{"formula": "monoclinic copper indium disulfide", "sg": "#10", "experiment": "CuInS2 (chalcopyrite, I-42d): band gap = 1.53 eV (300 K)", "xc": "r²SCAN", "calculated direct band gap [eV]": 0.30}